Calculated properties

- Cs2ZrWN4 [I-4]: DFT (r2SCAN) unit cell volume (Z = 2) 345.6 Å³
- NaTiSe2 [I-4m2]: DFT-LDA unit cell volume (Z = 2) 180.6 Å³, volume per atom 22.57 Å³